Calculated properties

r2SCAN meta-GGA run on ZrBiAgS₄ (space group Imma, no. 74) finished: vibrational contribution to the entropy at 50 K = 38.5 J/(mol K), vibrational contribution to the entropy at 100 K = 94.5 J/(mol K), vibrational contribution to the entropy at 200 K = 185.5 J/(mol K), vibrational contribution to the entropy at 298 K = 247.8 J/(mol K), vibrational contribution to the entropy at 600 K = 365.4 J/(mol K), vibrational contribution to the entropy at 1000 K = 453.6 J/(mol K)
PBEsol+DMFT run on Al₅NiRu₄ (space group P4/mmm, no. 123) finished: electronic specific heat coefficient = 17.58 mJ/(mol K²)
PET-MAD, harmonic, at constant volume, on a structure that the potential relaxed and DFT didn't run on VTiAgO₅ (space group P2₁/c, no. 14) finished: harmonic phonon heat capacity at 298 K calculated with a machine-learned potential = 154.4 J/(mol K)
PET-OMAD-S (machine-learned potential) run on δ′-NbN (space group P63/mmc), at 5 GPa finished: lowest zone-centre optic mode frequency (negative when imaginary) = 191.9 cm-1, coefficient of linear expansion at 300 K averaged over the three principal axes = 5.560 10⁻⁶/K, in-plane (⊥ c) coefficient of linear thermal expansion at 300 K = 7.983 10⁻⁶/K, CTE ∥ c at 300 K = 0.714 10⁻⁶/K, Grüneisen constant γ at 300 K = 1.774, heat capacity C_p at 300 K = 37.08 J/(mol K); vs expt.: NbN (cubic, Fm-3m) at ambient pressure: linear thermal expansion coefficient = 10.1 10⁻⁶/K (293 to 1273 K); NbN (fcc, Fm-3m) at ambient pressure: linear thermal expansion coefficient = 10.1 10⁻⁶/K; NbN (phase not stated) at ambient pressure: heat capacity = 10.41 cal/(mol K) (293 K)
r2SCAN+U run on CsCr(CO3)2 (space group R-3) finished: vibrational contribution to the entropy at 50 K = 21 J/(mol K), vibrational contribution to the entropy at 100 K = 56 J/(mol K), vibrational contribution to the entropy at 200 K = 123 J/(mol K), vibrational contribution to the entropy at 298 K = 179 J/(mol K), vibrational contribution to the entropy at 600 K = 305 J/(mol K), vibrational contribution to the entropy at 1000 K = 417 J/(mol K)
r2SCAN meta-GGA run on C36 Laves phase Cr₂Ti finished: E_hull = 91 meV atom⁻¹, cohesive energy per atom = 3.80 eV atom⁻¹, DOS at the Fermi level = 0.52 per eV per atom, band-structure Sommerfeld coefficient γ_band = 3.69 mJ/(mol K²), theoretical density = 6.35 g cm⁻³
r2SCAN meta-GGA run on IrMgSr₃O₆ (space group R3̄c, no. 167) finished: vibrational contribution to the entropy at 50 K = 15 J/(mol K), vibrational contribution to the entropy at 100 K = 64 J/(mol K), vibrational contribution to the entropy at 200 K = 166 J/(mol K), vibrational contribution to the entropy at 298 K = 250 J/(mol K), vibrational contribution to the entropy at 600 K = 421 J/(mol K), vibrational contribution to the entropy at 1000 K = 558 J/(mol K)
r2SCAN meta-GGA run on Ga₃ZnSc₆ (space group P2₁/m, no. 11) finished: E_hull = 86 meV atom⁻¹, cohesive energy per atom = 3.90 eV atom⁻¹, DOS at the Fermi level = 0.68 per eV per atom, band-structure Sommerfeld coefficient γ_band = 16.0 mJ/(mol K²), theoretical density = 4.58 g cm⁻³